[G0W0 from r²SCAN] HfTaN2 (space group P4/mmm): G0W0 quasiparticle lifetime of electrons 2 eV above the Fermi level = 6.1 fs, G0W0 electron inelastic mean free path at 2 eV = 4.2 nm, G0W0 electron inelastic mean free path at 5 eV = 1.2 nm, inelastic lifetime τ of 2 eV holes in the G0W0 approximation = 5.0 fs, hole IMFP at 2 eV (G0W0) = 5.2 nm
[G0W0 from r²SCAN] Au2 Sb1 Sn1 (space group P6_3/mmc): G0W0 quasiparticle lifetime of electrons 2 eV above the Fermi level = 9.0 fs, G0W0 electron inelastic mean free path at 2 eV = 10.0 nm, G0W0 electron inelastic mean free path at 5 eV = 2.2 nm, inelastic lifetime τ of 2 eV holes in the G0W0 approximation = 9.5 fs, hole IMFP at 2 eV (G0W0) = 8.0 nm
[G0W0 from r²SCAN] V2GeC (space group P63/mmc): G0W0 quasiparticle lifetime of electrons 2 eV above the Fermi level = 3.0 fs, G0W0 electron inelastic mean free path at 2 eV = 0.8 nm, G0W0 electron inelastic mean free path at 5 eV = 0.5 nm, inelastic lifetime τ of 2 eV holes in the G0W0 approximation = 5.0 fs, hole IMFP at 2 eV (G0W0) = 2.2 nm
[G0W0 from r²SCAN] Ir3Si (space group I4/mcm): G0W0 quasiparticle lifetime of electrons 2 eV above the Fermi level = 6.1 fs, G0W0 electron inelastic mean free path at 2 eV = 2.6 nm, G0W0 electron inelastic mean free path at 5 eV = 1.9 nm, inelastic lifetime τ of 2 eV holes in the G0W0 approximation = 4.7 fs, hole IMFP at 2 eV (G0W0) = 1.4 nm